Simulation summary

With r²SCAN, we obtain for orthorhombic BaMgIn$_2$Sn [Imm2] an occupation n_5s per Sn atom of 1.5, an occupied Sn 5s band centre relative to E$_F$ of -7.74 eV, an occupation n_5p per Sn atom of 3.4 and an occupied Sn 5p band centre relative to E$_F$ of -2.59 eV.
With r2SCAN + spin-orbit coupling, we obtain for holes in tetragonal Nb$_2$Rh$_2$GaSb [I$\bar{4}$2d] (remark: The undoped crystal's own electrons and holes change the coefficient by 10 μV/K or more up to 10¹⁸ per cm³ at 600 K and up to 10¹⁹ at 900 K, and the second set's often at heavier doping and lower temperature too. Those values, of which some even have their sign reversed, hang on the gap, and on giving electrons and holes the same relaxation time. HSE06 gives these bands a gap of 0.91 eV) a max. power factor/τ (T = 300 K) of 9.7 ×10¹⁰ W/(m K² s), a max. power factor/τ (T = 600 K) of 27 ×10¹⁰ W/(m K² s) and a max. power factor/τ (T = 900 K) of 42 ×10¹⁰ W/(m K² s).
Calculations on trigonal YGeTaO$_6$ [P312] with SevenNet-l3i5 (machine-learned potential) yield an elastic stiffness c44 of 69.03 GPa, a VRH Poisson's ratio of 0.306, a polycrystalline longitudinal sound velocity of 6.136 km s⁻¹, a polycrystalline transverse sound velocity of 3.242 km s⁻¹ and a θ$_D$^el of 464.5 K.
Calculations on V$_\text{Pd}$ in monoclinic PdGeS$_3$ [C2/m] with r2SCAN+rVV10 with HSE06 band edges yield a zero-phonon transition energy for electron capture by the q = 0 defect of 1.41 eV, a reorganization energy for electron capture by the q = 0 defect of 0.98 eV, an average vibrational quantum for electron capture by a centre of charge 0 of 28 meV, a lower-bound estimate of the Huang–Rhys parameter S for electron trapping in charge state 0 of 35.3 and a classical barrier for electron capture by multiphonon emission at a center of charge 0 of 0.05 eV.
With r²SCAN, we obtain for orthorhombic Pd$_5$Bi$_6$ [Immm] an optical absorption per unit volume of a small spherical particle in water between 400 and 700 nm of 17 μm²/μm³ and an optical absorption per unit volume of a small spherical particle in water between 700 and 1350 nm of 4.3 μm²/μm³.
With HSE06 + spin-orbit coupling, we obtain for holes in tetragonal NbV$_3$O$_{10}$ [P$\bar{4}$m2] a Seebeck coefficient α for a doping density of 1e+18/cm³ at 300 K of 597 μV/K, a Seebeck coefficient α for a doping density of 1e+19/cm³ at 300 K of 400 μV/K, a Seebeck coefficient α for a doping density of 1e+20/cm³ at 300 K of 210 μV/K and a Seebeck coefficient α for a doping density of 1e+21/cm³ at 300 K of 67 μV/K.
With r²SCAN, we obtain for Mg3AgIn12 [P4/mmm] a PDOS(E$_F$) of silver 4d orbitals per eV per atom of Ag of 0.048, a PDOS(E$_F$) of indium 5s orbitals per eV per atom of In of 0.14 and a PDOS(E$_F$) of indium 5p orbitals per eV per atom of In of 0.32.
With r2SCAN+rVV10, we obtain for monoclinic TlAgRe$_2$O$_8$ [C2/m] a magnitude of the Re quadrupole coupling constant of 386 MHz and a highest Re NQR frequency of 114 MHz.